## Y2SbSe (space group Pmmn, No. 59)
r²SCAN+rVV10 results
energy above hull: 9 meV/atom
cohesive energy: 5.27 eV/atom
states at Fermi level: 0.33 per eV per atom
unenhanced Sommerfeld coefficient: 3.08 mJ/(mol K²)
density: 5.91 g/cm³
formation energy with spin-orbit coupling: -1.727 eV/atom